Ni<sub>3</sub>Zn<sub>7</sub> (C2/m, No. 12) by r2SCAN => real relative permittivity (n² − k²) at 633 nm -1.9, imaginary dielectric function ε<sub>2</sub>(633 nm) 9.8
Ba<sub>6</sub>MgAg<sub>5</sub> (Cmmm, No. 65) by r2SCAN => real relative permittivity (n² − k²) at 633 nm 3.2, imaginary dielectric function ε<sub>2</sub>(633 nm) 5.2
CaAu4Ge (Pmma) by r2SCAN => real relative permittivity (n² − k²) at 633 nm -2.7, imaginary dielectric function ε<sub>2</sub>(633 nm) 18
RhIr<sub>2</sub>Pt (P4mm, No. 99) by r2SCAN => real relative permittivity (n² − k²) at 633 nm -29, imaginary dielectric function ε<sub>2</sub>(633 nm) 33